First-principles data

derived from the RPA on the volume (on r2SCAN's orbitals) gives Mg2(BO3)(OH) [Pna21] a density by the RPA of 2.95 g/cm³.
derived from the RPA on the volume (on r2SCAN's orbitals) predicts that orthorhombic Ge1 Sc3 [Cmcm] has a density by the RPA of 3.94 g/cm³.